DFT results

1. Ru$_2$Lu$_3$Ge$_3$ (Cmcm, no. 63): r2SCAN electric field gradient V$_{zz}$ at Ru -6.06 ×10²¹ V/m², Ru quadrupolar asymmetry parameter η$_Q$ 0.54, magnitude of C$_Q$(Ru) 67.5 MHz, highest zero-field quadrupole resonance frequency of the Ru nuclei 19.2 MHz
2. clinopyroxene ZnSiO3 (C2/c): r2SCAN Zn a-axis RMS displacement at 298 K 0.099 Å, root-mean-square displacement of zinc atoms along b at 298 K 0.100 Å, u$_{rms}$,∥c(Zn, 298 K) 0.076 Å, Si a-axis RMS displacement at 298 K 0.068 Å, root-mean-square displacement of silicon atoms along b at 298 K 0.076 Å, u$_{rms}$,∥c(Si, 298 K) 0.064 Å
3. Ag$_2$Au$_8$Sc (C2/m, no. 12), (100) surface, 21.4 Å thick film: MVS theoretical E$_g$ 0.00 eV
4. InTeSe (C2/m, no. 12): r²SCAN+rVV10 barrier height for layer gliding 10.08 meV/Å^2